Calculated properties

r²SCAN gives the (01-12) facet of La<sub>2</sub>Ni<sub>3</sub>Ru intermetallic [R-3m] (terminated by half a layer of Ni, with La beneath) an E<sub>surf</sub> of 1.3 J/m^2.

r²SCAN predicts that the radium gadolinium bismuth oxide Ra<sub>2</sub>GdBiO<sub>6</sub> [R-3] has a distance between the nearest bismuth and oxygen atoms of 2.11 angstrom, a distance between the nearest gadolinium and oxygen atoms of 2.26 angstrom and a distance between the nearest radium and oxygen atoms of 3.07 angstrom.

BEEF-vdW predicts that Ba2CuTeO6 [C2/m] (remark: it relaxed far from the starting structure) has a formation energy per atom of -1.8 eV atom⁻¹.

HISS predicts that the vanadium molybdenum silicide V<sub>2</sub>MoSi<sub>2</sub> [P4/mbm] has a theoretical band-gap energy of 0.0 eV.

r²SCAN predicts that the (100) facet of sodium magnesium aluminum sulfide NaMg<sub>2</sub>AlS<sub>4</sub> [I-42m] (slab thickness = 9.0 Å) has an E<sub>surf</sub> of 0.8 J/m^2.

r²SCAN predicts that WO<sub>3</sub> (tungstia) [Cmcm] (remark: without LO-TO splitting) has a highest optical phonon frequency at Γ of 1008 1/cm.

HSE06 predicts that C<sub>8</sub>H<sub>7</sub>N<sub>3</sub>O [P2<sub>1</sub>/c] has a theoretical smallest valence-to-conduction band separation at the same k-point of 4.30 eV and a bandgap calculated with spin–orbit coupling (SOC) of 4.24 eV.

r²SCAN predicts that the copper niobium oxide CuNbO<sub>3</sub> [R-3] (remark: elastically unstable) has an elastic modulus c<sub>11</sub> of 238 GPa, an elastic modulus c<sub>12</sub> of 145 GPa, an elastic modulus c<sub>13</sub> of 64.7 GPa, an elastic modulus c<sub>33</sub> of 135 GPa, an elastic modulus c<sub>44</sub> of -5.6 GPa and an elastic modulus c<sub>14</sub> of 10.5 GPa.

r²SCAN+rVV10 with HSE06 band edges predicts that I<sub>Te</sub> in Y<sub>4</sub>GeTe<sub>4</sub> [C2/m] (4i site at (0.4, 0, 0.6), under the growth conditions most favorable for the defect) has a ΔE<sub>f</sub>(q = +1) with the Fermi energy at the VBM of -0.26 eV and a ΔE<sub>f</sub>(q = 0) with the Fermi energy at the VBM of -0.09 eV.

r²SCAN+rVV10 shifted to the HSE06 gap predicts that the thallium neodymium samarium selenide Tl<sub>2</sub>NdSmSe<sub>4</sub> [P2/m] (remark: 4f levels left out) has a theoretical absorption onset relative to the band gap of 1.05 eV, a photon energy at which the direct absorption coefficient reaches 10 μm⁻¹ of 3.43 eV, a direct optical absorption coefficient α at λ = 589 nm of 0.00 per μm and a theoretical maximum power conversion efficiency of a 0.5 μm thick solar cell from direct absorption of 5.3 %.

r²SCAN+rVV10 with HSE06 band edges predicts that rhombohedral RbDyO<sub>2</sub>(0001) covered by orthorhombic SiSe<sub>2</sub>(010) (remark: 4f levels left out) has a valence band discontinuity ΔE<sub>v</sub> (positive if higher in SiSe<sub>2</sub>) of -1.80 eV and a conduction band discontinuity ΔE<sub>c</sub> (positive if higher in SiSe<sub>2</sub>) of -4.18 eV.

revTPSS predicts that WCr<sub>4</sub>Al intermetallic [F-43m] has a volume of 12 A^3/atom.